Within r2SCAN, a random alloy of Zn0.756Pb0.244S (space group F-43m) (remark: The cell didn't keep the structure that is given, since its atoms moved up to 1.6 Å from their sites and it was strained by 4%, so its values are those of a distorted form) is found to have a mixing energy of 52.2 meV/atom, an interaction parameter of 0.565 eV per shared site, a density of 4.95 g/cm³ and a volume above Vegard's law of -3.3 %.
Within r2SCAN+rVV10, C$_{15}$H$_{15}$BrN$_{2}$O$_{3}$ (space group P$\bar{1}$) is found to have an electrons per atom (filled shells, C 2p) of 2.7, a band centre from the valence band top (filled shells, C 2p) of -4.96 eV, an electrons per atom (filled shells, H 1s) of 0.7, a band centre from the valence band top (filled shells, H 1s) of -5.19 eV, an electrons per atom (filled shells, O 2p) of 4.6 and a band centre from the valence band top (filled shells, O 2p) of -3.10 eV.
Ba$_{2}$Li$_{4}$GeSi (space group Pmm2) was studied in r2SCAN, where its reflectance (450 nm) equals 45 %, its reflectance (550 nm) equals 44 %, its reflectance (633 nm) equals 42 % and its reflectance (650 nm) equals 42 %.
ZnF2·4H2O (space group Pca21) was studied in r2SCAN+rVV10, where its distance to the next valence band equals 0.00 eV.
InCo$_{3}$Sc$_{4}$ (space group P4/mmm) was studied in r2SCAN, where its absorption of a small sphere in water (400 to 700 nm) equals 12 μm²/μm³ and its absorption of a small sphere in water (700 to 1350 nm) equals 6.6 μm²/μm³.
GaMg$_{2}$PN$_{4}$ (space group Pmn2$_{1}$) was studied in r2SCAN, where its electron mass (along a) equals 0.24 m_e, its electron mass (along b) equals 0.38 m_e and its electron mass (along c) equals 0.45 m_e.
NiW$_{2}$C$_{3}$ (space group R3m) was studied in r2SCAN, where its density equals 13.19 g/cm³, its cohesive energy equals 7.02 eV/atom and its states at Fermi level equals 0.156 per eV per atom.
Hole carriers in NbYBa$_{2}$O$_{6}$ (space group Fm$\bar{3}$m) was studied in r2SCAN + SOC, where its Seebeck coefficient at 900 K (doping 1e+18 per cm³) equals 854 μV/K, its Seebeck coefficient at 900 K (doping 1e+19 per cm³) equals 656 μV/K, its Seebeck coefficient at 900 K (doping 1e+20 per cm³) equals 458 μV/K and its Seebeck coefficient at 900 K (doping 1e+21 per cm³) equals 260 μV/K.